crystal & space group & system & functional & remark & result \\
\hline
Hf2NbN3 & Immm & - & DFT (r2SCAN) & without LO-TO splitting & highest Γ-point phonon frequency 545 1/cm \\
SrPdF6 & R-3 & - & DFT (r2SCAN) & - & effective mass of electrons 4.00 m_e \\
Cd3Zn3S2Se4 & Pm & +1.6% biaxial strain in the (001) plane, other dimensions held & DFT (r2SCAN) & - & reciprocal of the direction-averaged inverse hole effective mass 0.335 m_e; elastic strain energy 4.749 meV per atom; mean in-plane stress (negative in compression) 2.065 GPa \\
BaSr2CaSe4 & P2/m & - & DFT-LDA & doubtful & effective mass of electrons 0.39 m_e \\
Ga2GeO5 & Cmcm & interstitial oxygen, under the most favorable growth conditions for the defect & r2SCAN with HSE06 band edges & - & formation energy with the Fermi level at midgap 3.69 eV \\
Cr4AlB4 & Immm & non-spin-polarized & DFT (r2SCAN) & - & average volume per atom 8.8 Å3/atom \\
GeSi2As4 & I-42m & - & DFT (r2SCAN) & - & ab-plane effective electron mass 0.26 m_e; electron effective mass along c 0.41 m_e \\
Ba3SrSn2 & Ibam & holes in the valence band & HSE06 + SOC & - & maximum S²σ/τ at 300 K for abs(S) ≥ 100 μV/K 2.4 ×10¹⁰ W/(m K² s); maximum S²σ/τ at 600 K for abs(S) ≥ 100 μV/K 13 ×10¹⁰ W/(m K² s) \\
(100) Cs2MgCl4 surface & I4/mmm & 12.6 Å thick & PET-MAD-S 1.6 (machine-learned potential) & - & E_surf 0.24 J m⁻² \\
K2AuU2Se6 & C2/m & - & r2SCAN+rVV10 & - & electron mass parallel to the b-axis 1.1 m_e; electron effective mass along [100] 4.2 m_e \\
SrMg2ZnIn4 & R-3m & - & DFT (r2SCAN) & - & width of the photon-energy range with hyperbolic dispersion 0.00 eV; average interband ε₂ between 800 and 2500 nm 77 \\
grossite (CaAl4O7) & - & holes in the valence band & r2SCAN + SOC & The holes are so heavy that they may hop rather than move in bands, which the calculation assumes & thermoelectric power at 600 K and a carrier density of 1e+18 cm⁻³ 811 μV K⁻¹; thermoelectric power at 600 K and a carrier density of 1e+19 cm⁻³ 613 μV K⁻¹; thermoelectric power at 600 K and a carrier density of 1e+20 cm⁻³ 414 μV K⁻¹; thermoelectric power at 600 K and a carrier density of 1e+21 cm⁻³ 215 μV K⁻¹ \\
Lu2Ge2O7 & P-1 & germanium on the lutetium site, Wyckoff position 2i (0.23, 0.45, 0.24) & r2SCAN with HSE06 band edges & - & zero-phonon transition energy for hole capture by the q = -1 defect 2.77 eV; relaxation energy E_rel (hole capture, initial charge -1) 1.22 eV; average phonon energy ⟨ħω⟩ for hole trapping at a defect of charge -1 53 meV; lower bound on the Huang–Rhys factor S for hole capture in charge state -1 23.0; classical hole capture barrier from the configuration coordinate diagram (initial charge -1) 0.49 eV; emission peak energy for radiative hole capture in charge state -1 1.54 eV \\
Y2BiOsO8 & Cmmm & - & DFT (r2SCAN) & - & formation energy per atom -2.23 eV atom⁻¹ \\
K2B2Se7 & C2/c & absolute temperature 600 K & r2SCAN+rVV10 & - & frequency at 50% cumulative lattice thermal conductivity for 100 nm grains 26 1/cm; frequency at 90% cumulative lattice thermal conductivity for 100 nm grains 99 1/cm \\
Ce6TaO12 & R-3 & - & r2SCAN+U & - & formation energy per atom -3.79 eV atom⁻¹ \\